Calculated properties

| Formula | Space group | Functional | Result |
|---|---|---|---|
| Ba3Mn2ScO9 | P63/mmc | r2SCAN meta-GGA | Curie temperature TC 130 K; TMF 217 K; Curie–Weiss θ 217 K; magnon bandwidth W 81 meV |
| Rb2Au2TeSe | Amm2 | r2SCAN+rVV10 | Au–Se nearest-neighbor distance 2.44 Å; Au–Te nearest-neighbor distance 2.59 Å; Rb–Au nearest-neighbor distance 3.50 Å; Rb–Se nearest-neighbor distance 3.51 Å |